Within TASK, BaMg5P4 in P-3m1 is found to have a theoretical offset of the lowest direct gap above the band gap from the TASK meta-GGA of 0.71 eV.
Within TASK, LaGaN2 in Pna2_1, orthorhombic is found to have a theoretical offset of the lowest direct gap above the band gap from the TASK meta-GGA of 0.11 eV.
CdSi7P2 in I-4m2, tetragonal was studied in TASK, where its theoretical offset of the lowest direct gap above the band gap from the TASK meta-GGA equals 0.00 eV.